First-principles data

Within PBEsol, LiMgNiPb (F-43m) is found to have a unit cell volume (Z = 4) of 257.9 Å³ and a volume per atom of 16.12 Å³.

Within vdW-DF3-opt2, Ruddlesden-Popper O4Sr2Ti is found to have a unit cell volume (Z = 2) of 189.6 Å³.

Within r2SCAN, CaLi2Sn2Sr (P-3m1) is found to have a unit-cell volume of 162.5 Å³ and a number of formula units Z of 1.

MgPd5 (C2/m) was studied in HSE06, where its conventional cell volume (12 atoms) equals 181.6 Å³ and its volume per atom equals 15.13 Å³.

hcp Cu (P63/mmc) was studied in PBEsol, where its unit cell volume equals 22.65 Å³, its number of atoms in the cell equals 2 and its volume per atom equals 11.33 Å³.

Within PBEsol, In3Al2PSb4 (C2) is found to have a unit cell volume of 603.4 Å³ and a number of formula units Z of 2.

Within HSE06, In3AlSb4 (P-43m) is found to have a conventional cell volume (8 atoms) of 267.9 Å³.

Within r2SCAN, CoNbV (Amm2) is found to have a unit-cell volume (Z = 8) of 334.3 Å³.

MoSe4W (P-6m2) was studied in GFN1-xTB (tight binding), where its cell volume equals 116.1 Å³ and its number of atoms in the cell equals 6.

Within BLYP, B2 AlPd (Pm-3m) is found to have a unit cell volume (Z = 1) of 30.30 Å³.

Within PBEsol, Ir4MnNb5 (P4/mmm) is found to have a unit-cell volume (Z = 1) of 152.6 Å³.

Within LDA, NaO (P63/mmc) is found to have a cell volume V of 92.46 Å³ and a number of atoms in the cell of 8.